DFT results

monoclinic Ca₃La₂PuN₆ [#12]; r²SCAN; formation energy -1.31 eV/atom